Computed values

K2SrSnS4 (I-42m), (001) plane strained biaxially by -4.5% by WC → strain energy 20.16 meV atom⁻¹, mean in-plane stress σ∥ (positive = tensile) -2.937 GPa
CoV3Sb2(PO4)6 (P1) by r²SCAN+U → effective DOS Nv (T = 300 K) 1.6e+20 cm⁻³, energy offset ΔE to the next same-spin valence band 0.04 eV, depth of the opposite-spin valence-band top below the VBM 1.01 eV
Mg2PtCu (Fm-3m) by r²SCAN+rVV10 → calculated band gap 0.00 eV
Cs2CdBrCl3 (Immm) by r²SCAN+rVV10 → formation energy -1.90 eV/atom
Cd2SSe (Pmm2) by HSEsol → calculated band gap 1.57 eV
SrPd(SO4)2 (R-3) by r2SCAN → Weiss temperature -6.0 K
Mg3Zn3Se5Te (P3m1) by HSE06 → volume per atom 25.7 Å^3/atom
Cs3PaU2As6 (C2/m) by r²SCAN+rVV10 → E above hull 42 meV atom⁻¹, cohesive energy (E_coh) 4.17 eV/atom, D_calc 6.59 g/cc, formation energy with SOC -0.896 eV/atom
wurtz-stannite AgCd2GaS4 by r²SCAN + spin-orbit coupling → conductivity-to-relaxation-time ratio (undoped, a direction, 900 K) 0.00037 ×10¹⁸ per Ω m s, σbb/τ at zero doping and T = 900 K 0.00039 ×10¹⁸ per Ω m s, ratio of c-axis electrical conductivity to relaxation time at 900 K without doping 0.00042 ×10¹⁸ per Ω m s
hexagonal Rb3Sb (P63/mmc), holes by HSE06 + spin-orbit coupling → maximum power factor per unit relaxation time (PF/τ) at 300 K 19 ×10¹⁰ W/(m K² s), maximum power factor per unit relaxation time (PF/τ) at 600 K 19 ×10¹⁰ W/(m K² s), maximum power factor per unit relaxation time (PF/τ) at 900 K 16 ×10¹⁰ W/(m K² s)
Ca4Ir (I4_1/amd) by r2SCAN → volume per atom 33.6 Å^3/atom
monoclinic ZrO2, Mg substitutional on Zr complexed with a Si substitutional on Zr by HSE06 (remark: the host may rearrange around Mg_Zr–Si_Zr(+1); a lower state of Mg_Zr–Si_Zr(+1) may be missing; the host may rearrange around Mg_Zr–Si_Zr(0)) → (1+/0) thermodynamic transition level above the valence band edge 0.76 eV, (1+/0) thermodynamic transition level below the conduction band edge 4.44 eV